Simulation summary

farringtonite Mg3(PO4)2 (space group P21/c), at 600 K | r²SCAN | lattice thermal conductivity (kL) 3.8 W/(m K) | lattice thermal conductivity κl in the absence of isotopic disorder 3.8 W/(m K) | phonon thermal conductivity for a grain size of 100 nm 3.2 W/(m K) | lattice contribution to the thermal diffusivity 1.3 mm²/s | CV 2.93 MJ/(m³ K) | mode-heat-capacity-weighted average anharmonic linewidth as a percentage of frequency 3.3
As2K2S6Zr (space group P-3) | r²SCAN+rVV10 shifted to the HSE06 gap | theoretical E_onset − Eg 0.11 eV | threshold energy for direct absorption of 10 per micrometer 2.68 eV | α_direct at λ = 589 nm 0.00 per μm | limiting efficiency of a 0.5-micrometre-thick solar cell based on the direct absorption spectrum 8.8 %
Hf–O glass (33.3 at.% Hf and 66.7 at.% O), N_i defect, mean value for the sites sampled | HSE (remark: this method failed its lab check; a learned potential made the glass) | (1+/0) defect level above the top of the valence band 2.52 eV | (1+/0) defect level below the bottom of the conduction band 3.10 eV | (0/1−) defect level above the top of the valence band 2.47 eV | (0/1−) defect level below the bottom of the conduction band 3.15 eV | (1−/2−) defect level above the top of the valence band 3.48 eV | (1−/2−) defect level below the bottom of the conduction band 2.14 eV
NbB on Ge(100) | r²SCAN with HSE06 band edges (remark: this method failed its lab check) | electron injection barrier 0.63 eV | hole injection barrier 0.03 eV
Au5Ir (space group C2/m) | BLYP | magnetic moment per atom 0.07 Bohr magnetons per atom
IrMo2Nb3 (space group Cmmm) | r²SCAN | stiffness coefficient c11 359 GPa | stiffness coefficient c12 202 GPa | stiffness coefficient c13 166 GPa | stiffness coefficient c22 368 GPa | stiffness coefficient c23 160 GPa | stiffness coefficient c33 389 GPa
F6FeYb (space group R-3) | HSE | max abs(m) in Fe atomic spheres 4.15 μB | max abs(m) in Yb atomic spheres 0.98 μB
C3Lu2N6 (space group R32) | HSE | theoretical band gap 4.95 eV
RbLi2H3 (space group Immm) | r²SCAN+D4 (remark: doubtful) | electron effective mass m* 0.50 m0
Hf4MnRu3 (space group P4/mmm) | r²SCAN + SOC | MAE per unit volume -0.071 MJ/m³
AgAl2FeIr2Ti2 (space group P-4m2) | r²SCAN | Bader partial charge averaged over Ti sites 1.47 e | Bader partial charge averaged over Fe sites -0.51 e | Bader partial charge averaged over Ir sites -2.68 e | Bader partial charge averaged over Ag sites -0.74 e | Bader partial charge averaged over Al sites 1.83 e
AgCa3O (space group Pm-3m) | r²SCAN | shear elastic modulus 28 GPa | modulus of elasticity 72 GPa
CaCdCu4O6 (space group Pmm2) | r²SCAN | lowest zone-center optical phonon frequency (negative if imaginary) 74.35 1/cm
Br6Li2MgSn (space group R3) | r²SCAN+rVV10 shifted to the HSE06 gap | n∞ 2.04 | clamped-ion dielectric permittivity ε(∞) 4.16 | refractive index at 589 nm 2.13 | Δn (long-wavelength limit) 0.014 | double refraction for 589 nm light 0.014 | νd 16
Cd(C4H3N2Cl)2(SCN)2 (space group P-1) | HSE | theoretical band gap 3.49 eV
SrPt2Zn2 (space group I4/mmm) | r²SCAN | DOS at EF with SOC 0.36 per eV per atom